{"compound": "MoNb2Ru", "space_group": "Pmmm, No. 47", "method": "vdW-DF2", "unit cell volume [Å³]": 69.65, "number of formula units Z": 1}
{"compound": "BiBr6Fr2Rb", "space_group": "P2_1/c, No. 14", "method": "r2SCAN+rVV10", "unit cell volume [Å³]": 839.8, "number of formula units Z": 2}
{"compound": "CrRhAl2", "space_group": "Fm-3m", "method": "r2SCAN", "cell volume [Å³]": 219.4, "number of atoms in the cell": 16}
{"compound": "GaN5Sr6", "space_group": "P6_3/mcm, No. 193", "method": "PBE", "volume of the unit cell [Å³]": 509.6, "number of formula units Z": 2}
{"compound": "MgMn2Se2Te", "space_group": "Imm2", "method": "PBEsol", "remark": "not the ground state", "cell volume V [Å³]": 324.5, "number of formula units Z": 2, "volume per atom [Å³]": 27.04}
{"compound": "FePRe", "space_group": "Pnma, No. 62", "method": "r2SCAN", "cell volume V [Å³]": 139.4, "number of atoms in the cell": 12}
{"compound": "CeRuSi", "space_group": "P4/nmm, No. 129", "method": "PBEsol", "volume of the unit cell (Z = 2) [Å³]": 114.9}
{"compound": "Cs3MoS4", "space_group": "Pnma, No. 62", "method": "r2SCAN+rVV10", "unit-cell volume [Å³]": 1103, "number of formula units Z": 4}
{"compound": "Pd2Si2Zn", "space_group": "C2/m, No. 12", "method": "HSE06", "cell volume [Å³]": 160.0, "number of formula units Z": 2}
{"compound": "Na6Al2As3P", "space_group": "Cm", "method": "PBEsol", "unit-cell volume [Å³]": 564.1, "number of formula units Z": 2}
{"compound": "NbO16PbSc3Ti4", "space_group": "P-1, No. 2", "method": "r2SCAN", "volume of the unit cell [Å³]": 656.5, "number of formula units Z": 2}
{"compound": "AlIn3N4", "space_group": "P3m1, No. 156", "method": "GFN1-xTB (tight binding)", "cell volume (8 atoms) [Å³]": 129.0, "volume per atom [Å³]": 16.13}